Computed values

Crystal & Symmetry & System & Theory & Remark & Result \\
\hline
triclinic ordered LiSrBr$_{0.5}$Cl$_{2.5}$ & P1, #1 & - & HSE06 & - & minimum optical phonon frequency ω$_{min}$ at the Γ point (imaginary modes negative) 36.28 cm⁻¹ \\
Cd2Cu & I4/mmm & - & SevenNet-l3i5 (machine-learned potential) & doubtful: it relaxed to a cell whose proportions differ from the given one's by over 8% & minimum optical phonon frequency ω$_{min}$ at the Γ point (imaginary modes negative) 67.43 cm⁻¹ \\
rhombohedral MgBr$_{2}$ & R$\bar{3}$m, #166 & - & rev-vdW-DF2 & - & minimum optical phonon frequency ω$_{min}$ at the Γ point (imaginary modes negative) 91.89 cm⁻¹; average κ$_{L}$ at room temperature 4.090 W m⁻¹ K⁻¹; κ$_{ph}$(300 K) perpendicular to the c axis 5.691 W m⁻¹ K⁻¹; average lattice thermal conductivity of the isotopically pure crystal at room temperature 4.126 W m⁻¹ K⁻¹ \\
orthorhombic Ir$_{5}$Re & Cmmm, #65 & (001) plane strained biaxially by +3%, remaining dimensions unchanged & PBEsol & - & minimum optical phonon frequency ω$_{min}$ at the Γ point (imaginary modes negative) 70.03 cm⁻¹ \\
monoclinic InSe & C2/m, #12 & uniaxial [001] strain of -4.5% & vdW-DF2 & - & minimum optical phonon frequency ω$_{min}$ at the Γ point (imaginary modes negative) 51.15 cm⁻¹ \\
SrCa3Ag6Ge2 & R3m & - & PBEsol & doubtful: it relaxed to a cell whose proportions differ from the given one's by over 8% & minimum optical phonon frequency ω$_{min}$ at the Γ point (imaginary modes negative) 52.71 cm⁻¹ \\
Sn4BN3 & Pm-3m & - & PBEsol & - & minimum optical phonon frequency ω$_{min}$ at the Γ point (imaginary modes negative) 31.58 cm⁻¹ \\
chalcopyrite MgGeP$_{2}$ & - & under 1.5 GPa & MACE-MPA-0 (machine-learned potential) & - & minimum optical phonon frequency ω$_{min}$ at the Γ point (imaginary modes negative) 102.8 cm⁻¹ \\